Computed values

Task: estimate the r2SCAN meta-GGA result for trigonal GdTbCu₂O₄ in P3̄m1, trigonal.
Answer: unit cell volume (8 atoms) 126.2 Å³ and volume per atom 15.77 Å³

Task: estimate the r2SCAN meta-GGA result for orthorhombic Sc₃Ag₂Al₂ in Cmmm, orthorhombic.
Answer: conventional cell volume 270.8 Å³, number of formula units Z 2 and volume per atom 19.34 Å³